{"compound": "alpha-cobalt", "space_group": "P6_3/mmc", "method": "EAM (force field)", "cell volume [Å³]": 22.28, "number of atoms in the cell": 2, "volume per atom [Å³]": 11.14}
{"compound": "IrB", "space_group": "I41md", "method": "r2SCAN meta-GGA", "cell volume (Z = 4) [Å³]": 84.72}
{"compound": "Ag3VSe4", "space_group": "P-43m", "method": "DFT (PBE)", "cell volume [Å³]": 239.5, "number of formula units Z": 1}
{"compound": "CaVMoO6", "space_group": "Cc", "method": "r²SCAN+U", "cell volume [Å³]": 450.7, "number of formula units Z": 4}
{"compound": "Ti2FeSn3", "space_group": "Cmmm", "method": "SevenNet-0 (machine-learned potential)", "remark": "not the ground state", "cell volume (12 atoms) [Å³]": 251.0}
{"compound": "Zn2Hg2S3Se", "space_group": "Pmm2", "method": "DFT (PBE)", "cell volume (8 atoms) [Å³]": 193.7, "volume per atom [Å³]": 24.21}
{"compound": "Zr2Mo3Ni", "space_group": "R-3m", "method": "r²SCAN+rVV10", "cell volume (hexagonal axes) [Å³]": 305.8, "number of formula units Z": 3, "volume per atom [Å³]": 16.99}
{"compound": "rhombohedral La2MnNiO6", "space_group": "R-3", "method": "PET-OMat-S (machine-learned potential)", "cell volume (hexagonal axes) [Å³]": 358.8, "number of atoms in the cell": 30, "volume per atom [Å³]": 11.96}